{"formula": "AuRb", "sg": "F-43m", "xc": "HSE06+D3", "net magnetic moment [μB per atom]": 0.00}
{"formula": "CuGdF6", "sg": "R-3m", "case": "constrained to the LaCuF6 lattice", "xc": "PBEsol+SOC", "net magnetic moment [μB per atom]": 1.12}
{"formula": "SrCl2", "sg": "Pnnm", "xc": "r2SCAN", "net magnetic moment [μB per atom]": 0.00}
{"formula": "Cs2MnF4", "sg": "I4/mmm", "xc": "PBEsol", "net magnetic moment [μB per atom]": 0.71}
{"formula": "GaIn12Ag5Zr30", "sg": "I422", "xc": "r2SCAN", "net magnetic moment [μB per atom]": 0.41}
{"formula": "KHg2F8", "sg": "C2/m", "xc": "r2SCAN+rVV10", "net magnetic moment [μB per atom]": 0.00}
{"formula": "Rb2AgSn3S8", "sg": "R3m", "xc": "r2SCAN+rVV10", "net magnetic moment [μB per atom]": 0.00}
{"formula": "CoBaF6", "sg": "R-3m", "xc": "r2SCAN+rVV10", "net magnetic moment [μB per atom]": 0.62}
{"formula": "Fe2P-type Pd2Ge", "xc": "optB88-vdW", "net magnetic moment [μB per atom]": 0.00}
{"formula": "TcW7AgBa23O48", "sg": "I4mm", "xc": "r2SCANh", "net magnetic moment [μB per atom]": 0.00}
{"formula": "Fe4SrBaO8", "sg": "Imm2", "xc": "r2SCAN+U", "net magnetic moment [μB per atom]": 0.00}
{"formula": "CoIr", "sg": "Pm-3m", "xc": "revTPSS", "remark": "not the ground state", "net magnetic moment [μB per atom]": 1.47}
{"formula": "In2PbO4", "sg": "Pnma", "xc": "r2SCAN", "net magnetic moment [μB per atom]": 0.00}
{"formula": "MnZnY2O6", "sg": "C2/m", "case": "ferromagnetic (010) planes stacked antiferromagnetically", "xc": "PBEsol", "net magnetic moment [μB per atom]": 0.00}
{"formula": "MnVAs2", "sg": "Pnnm", "xc": "r2SCAN", "net magnetic moment [μB per atom]": 1.38}
{"formula": "Pt6VTa", "sg": "Cmmm", "xc": "AM05", "net magnetic moment [μB per atom]": 0.08}
{"formula": "UBa2Te4", "sg": "Pbam", "xc": "r2SCAN+rVV10", "net magnetic moment [μB per atom]": 0.00}
{"formula": "MgSc4", "sg": "I4/m", "xc": "r2SCAN", "net magnetic moment [μB per atom]": 0.61}
{"formula": "FeCrP", "sg": "Pnma", "xc": "r2SCAN", "net magnetic moment [μB per atom]": 0.00}
{"formula": "Ni3Ge2", "sg": "Pmma", "xc": "r2SCAN", "net magnetic moment [μB per atom]": 0.00}
{"formula": "NiSeO4", "sg": "Pmn21", "xc": "r2SCAN+U", "net magnetic moment [μB per atom]": 0.00}
{"formula": "WRuCoTe6", "sg": "C2/m", "xc": "r2SCAN+rVV10", "net magnetic moment [μB per atom]": 0.00}
{"formula": "CrInS3", "sg": "Cmc21", "xc": "r2SCAN+rVV10", "net magnetic moment [μB per atom]": 0.00}
{"formula": "Ga2Ru2CaB", "sg": "P4/mmm", "xc": "r2SCAN", "net magnetic moment [μB per atom]": 0.00}
{"formula": "V12Pt3Al", "sg": "Pmmm", "xc": "r2SCAN", "net magnetic moment [μB per atom]": 0.00}
{"formula": "MnNaPO5", "sg": "P-1", "case": "+3% [001]/[010] shear strain", "xc": "PBEsol", "net magnetic moment [μB per atom]": 0.00}
{"formula": "Ag4Pt5B", "sg": "P31m", "xc": "r2SCAN", "net magnetic moment [μB per atom]": 0.00}
{"formula": "ScSbO4", "sg": "Pnc2", "xc": "r2SCAN", "net magnetic moment [μB per atom]": 0.00}
{"formula": "NiRb2IO6", "sg": "C2/m", "xc": "r2SCAN", "net magnetic moment [μB per atom]": 0.00}
{"formula": "Ni4SrSi", "sg": "P21/m", "xc": "r2SCAN", "remark": "the magnetic order is undecided", "net magnetic moment [μB per atom]": 0.00}
{"formula": "RaTiN2", "sg": "I-42d", "xc": "r2SCAN+rVV10", "net magnetic moment [μB per atom]": 0.00}
{"formula": "Ga2FeLa2Ge4", "sg": "I4/mmm", "xc": "r2SCAN", "net magnetic moment [μB per atom]": 0.00}